Computed values

* γ-InSe (space group R3m), Nb substituting for In (site 2 of 2), 1 in 14: rVV10 net spin moment of the cell 2 μB, largest spin moment on one atom 1.180 μB